Calculated properties

r2SCAN+rVV10 predicts that non-crystalline (Nb₀.₇₂Ta₀.₂₈)₂O₅ (remark: a learned potential made the glass; the cells have voids) has a mean Born effective charge of niobium of 6.16 e, a mean Born effective charge of oxygen of -2.49 e and a mean Born effective charge of tantalum of 6.53 e.
r2SCAN gives Pd₆SnSb in P4/mmm an absorption cross section per particle volume (C_abs/V) for a small sphere immersed in water, 400 to 700 nm of 14 μm²/μm³ and an absorption cross section per particle volume (C_abs/V) for a small sphere immersed in water, 700 to 1350 nm of 2.8 μm²/μm³.
r2SCAN gives TaGe in P213 an unscreened plasma energy ħω_pl of 4.4 eV, a root-mean-square Fermi velocity of 0.64 ×10⁶ m/s, a ħω_ln of 15 meV, a root-mean-square phonon energy ħω_2 weighted by electron–phonon coupling of 18 meV, a product λ⟨ω²⟩ of electron-phonon coupling strength and mean-square phonon energy of 110 meV² and a phonon energy at which the cumulative electron-phonon coupling λ(ω) reaches half its total of 15 meV.
r2SCAN+U gives NbV₂O₆ in Amm2 a ΔE_f of -2.7 eV atom⁻¹.
rev-vdW-DF2 gives NaCuC₂ in P4/mmm (+1% uniaxial strain along [100]) a strain-induced change in total energy of 0.146 meV per atom and an applied uniaxial stress (σ > 0 for tension) of 0.387 GPa.
r2SCAN+rVV10 gives RbPrHgTe₃ in Cmcm a conduction-band effective mass along a of 0.20 mₑ, an effective mass of electrons along the crystallographic c axis of 0.30 mₑ and an electron effective mass along b of 0.35 mₑ.
r2SCAN gives SrCa₂Zn₂In₂ in R3̄m a ⟨q_Bader⟩(Sr) of 1.39 e, a ⟨q_Bader⟩(Ca) of 1.28 e, a ⟨q_Bader⟩(Zn) of -0.61 e and a ⟨q_Bader⟩(In) of -1.36 e.
r2SCAN predicts that the (111) surface plane of ScRh₂Al in Fm3̄m (terminated by a half layer of Sc, with Rh beneath) has a workfunction of 3.0 eV.